| Compound | Symmetry | Method | net magnetic moment μ [μB/atom] |
|---|---|---|---|
| ScGeS3 | R-3 | rev-vdW-DF2 | 0.0 |
| NaBa₂PbH | P4/mmm | r2SCAN meta-GGA | 0.0 |
| LaPtI | P-3m1 | r2SCAN+rVV10 | 0.0 |
| Ruddlesden-Popper Sr₂ZrO₄ | - | r2SCAN+rVV10 | 0.0 |
| HfV2N | P4/nmm | r2SCAN+rVV10 | 0.0 |
| BaGa₂H₂ | P-3m1 | r2SCAN meta-GGA | 0.0 |
| Rb₄RaAs₂ | P2₁/m | r2SCAN+rVV10 | 0.0 |
| SrIrAs | Pnma | r2SCAN+rVV10 | 0.0 |
| α-BaZn₂As₂ | - | HSEsol | 0.0 |
| ordered W₀.₅Mo₀.₅Te | P-6 | r2SCAN+rVV10 | 0.0 |
| FeCrNb₂O₈ | P2 | r2SCAN+U | 0.0 |
| red HgI₂ | - | r2SCAN+D4 | 0.0 |